DFT results

formula & symmetry & system & functional & remark & result \\
\hline
(10-10) NaTb(SO4)2·H2O surface & P3121 & top layer O, then 3 O, from the bulk band edges & r2SCAN & 4f levels left out & surface ionization energy 8.05 eV \\
InS & I4/mmm & (110) surface, ending in InS over InS, from the bulk band edges & r2SCAN & - & surface ionization energy 4.74 eV \\
strontium dioxide (SrO2) & Pnma & (010) facet, top layer SrO2, then SrO2, from the bulk band edges & HSE06 & - & surface ionization energy 4.80 eV \\
copper(II) hydrogen phosphate (CuHPO4) & R-3 & (11-20) facet, top layer O, then PO, O and H, from the bulk band edges & r2SCAN & - & surface ionization energy 9.13 eV \\
(11-20) CdZn2S3 surface & R3m & 3.9 Å film & BLYP & - & surface ionization energy 5.71 eV \\
(100) HgTlCl surface & P4/nmm & 6.5 Å film & HSE12 & - & surface ionization energy 5.76 eV \\
lead aluminate (PbAl2O4) & Ama2 & (010) facet, top layer Pb, then 2 O, from the bulk band edges & HSE06 & - & surface ionization energy 6.66 eV \\
SnHgSe2 & - & sheet, two layers, parallel, Se over Se & r²SCAN+rVV10 & doubtful & ionization energy 4.35 eV \\
(101) AgZn2GaSe4 surface & I-42m & top layer half a plane of Ag, then Se, from the bulk band edges & r2SCAN & - & surface ionization energy 5.69 eV \\
NbCu3Po4 & P-43m & (100) surface & r²SCAN+rVV10 & - & surface ionization energy 4.27 eV \\
Ge2Bi2S5 & - & sheet, on the lattice of Ge2Bi2Se5 & TASK & - & ionization energy 6.01 eV \\
(010) Cs2OsO2F4 surface & C2/m & 12.6 Å film & r2SCAN & - & surface ionization energy 5.06 eV \\
MoO2Cl2 & - & F substituting for O (site 2 of 2) in a sheet, 1 in 8 & r²SCAN+rVV10 & - & ionization energy 6.62 eV \\
(0001) hexagonal nickel(II) selenide surface & - & top layer half a plane of Se, then Ni, from the bulk band edges & r2SCAN & - & surface ionization energy 5.49 eV \\
AgCdSbSe4 & I-4 & (100) surface & r²SCAN+rVV10 & - & surface ionization energy 5.50 eV \\
germanium monotelluride (GeTe) & Pnma & (100) facet & r²SCAN+rVV10 & - & surface ionization energy 4.51 eV \\
(001) Ba6Si2O surface & P21/c & top layer half a plane of O, then 2 Ba, from the bulk band edges & r2SCAN & - & surface ionization energy 2.15 eV \\
LiH2N & - & Li-site Ni (NiLi) in a sheet, 12.5% Ni & HSE12s & doubtful: the cells may differ in a second way, such as a distortion that only some of them made, so their differences needn't come from the stated change & ionization energy 4.09 eV \\
(1-10) Ba16CuHf3O24 surface & P-1 & - & r2SCAN & - & surface ionization energy 3.34 eV \\
ZrS2 & - & sheet, on the lattice of SnS2 & HSE06@PBE & - & ionization energy 6.99 eV \\
(111) CuNbF6 surface & Fm-3m & top layer half a plane of Cu, then 3 F, from the bulk band edges & r2SCAN & - & surface ionization energy 4.96 eV \\
(110) MgFeCrO4 surface & Imma & top layer half a plane of Mg, then 2 O, from the bulk band edges & r²SCAN+U & - & surface ionization energy 4.93 eV \\
(100) Ag3AsSe4 surface & Pmn21 & 15.9 Å film & PBEsol & - & surface ionization energy 5.08 eV \\
(100) Mn5O8 surface & C2/m & top layer Mn, then 4 O, from the bulk band edges & r²SCAN+U & - & surface ionization energy 4.77 eV \\
(102) LaZnPO surface & P4/nmm & top layer ZnO, then P, from the bulk band edges & HSE06 & - & surface ionization energy 4.25 eV \\
Bi2WO6 & Aea2 & (110) surface & r2SCAN & - & surface ionization energy 6.43 eV \\
(001) Li5TaO5 surface & C2/m & top layer half a plane of Li, then Li and O, from the bulk band edges & r2SCAN & - & surface ionization energy 4.49 eV \\
(001) Cs2VF4 surface & I4/mmm & 14.6 Å film & r2SCAN & not the ground state & surface ionization energy 0.94 eV \\
samarium iron borate (SmFe3(BO3)4) & R32 & (11-23) facet, top layer half a plane of O, then half a plane of Fe, B, 2 O, half a plane of O, O, half a plane of B, Fe, 2 O, 2 O, B (out of BO) and 2 Fe, from the bulk band edges & r²SCAN+U & 4f levels left out & surface ionization energy 7.13 eV \\
(102) kesterite Cu2BeSnSe4 surface & - & top layer 2 Se, then Cu2BeSnSe, from the bulk band edges & r2SCAN & - & surface ionization energy 5.39 eV \\
(001) Ag2HgSiSe2S2 surface & C2 & top layer half a plane of Hg, then Se, from the bulk band edges & HSE06 & - & surface ionization energy 5.78 eV \\
MgPb3S2Se2 & R3m & (11-20) surface, 8.2 Å film & PBEsol & - & surface ionization energy 4.88 eV \\